| compound | case | functional | remark | result |
|---|---|---|---|---|
| amorphous SiO2 | Ce on Si's site, mean over sites, Fermi level at the valence band's top, against fcc Ce and Si | r2SCAN meta-GGA | the same calculation in HSE06 failed its lab check; a learned potential made the glass | defect formation energy (q = +1) -0.39 eV; defect formation energy (q = 0) -0.32 eV; defect formation energy (q = -1) 3.76 eV |
| a-InGaZnO4 | Re dopant on an In site (Re_In), average over sites, Fermi level at the valence band maximum, relative to bulk hcp Re and bulk tetragonal In | r2SCAN meta-GGA | the same calculation in HSE06 failed its lab check; a learned potential made the glass; only 2 of 6 sites gave a value | defect formation energy (q = 0) 3.12 eV |
| amorphous In2O3 | Ge on In's site, mean over sites, Fermi level at the valence band's top, against Ge and tetragonal In | r2SCAN meta-GGA | the same calculation in HSE06 failed its lab check; a learned potential made the glass | defect formation energy (q = +1) -1.64 eV |
| a-SrTiO3 | Al dopant on a Ti site (Al_Ti), mean of the sampled sites, Fermi energy at the valence band edge, μ_Al from fcc Al, μ_Ti from ω-Ti | r2SCAN meta-GGA | the same calculation in HSE06 failed its lab check; a learned potential made the glass | defect formation energy (q = 0) 3.12 eV; defect formation energy (q = -1) 3.61 eV |
| amorphous La2O3 | Sr on La's site, mean over sites, Fermi level at the valence band's top, against fcc Sr and double hcp La | r2SCAN meta-GGA | the same calculation in HSE06 failed its lab check; a learned potential made the glass | defect formation energy (q = 0) 3.66 eV; defect formation energy (q = -1) 3.76 eV |
| rubidium chloride | Schottky defect, rock-salt | RPA+ on HSE06's orbitals | - | E_form for widely separated, fully ionized defects 2.36 eV |
| a-HfO2 | Cu interstitial (Cu_i), site-mean value, electron chemical potential at the VBM, atomic chemical potential from face-centered cubic Cu | r2SCAN meta-GGA | the same calculation in HSE06 failed its lab check; a learned potential made the glass | defect formation energy (q = +3) -2.55 eV; defect formation energy (q = +2) -2.34 eV; defect formation energy (q = +1) -1.05 eV; defect formation energy (q = 0) 2.93 eV; defect formation energy (q = -1) 6.16 eV |
| a-TeO2 | S dopant on an O site (S_O), site-averaged, E_F at the VBM, relative to orthorhombic S8 and O2 molecules | r2SCAN meta-GGA | the same calculation in HSE06 failed its lab check; a learned potential made the glass | defect formation energy (q = +2) 0.30 eV; defect formation energy (q = +1) 1.69 eV; defect formation energy (q = 0) 2.16 eV; defect formation energy (q = -1) 4.78 eV |